* MgCd₂CoO₄ (R3m, rhombohedral): PET-OMat-S (machine-learned potential) (remark: not the ground state) volume of the conventional unit cell (hexagonal axes) 349.4 Å³, number of atoms in the cell 24, volume per atom 14.56 Å³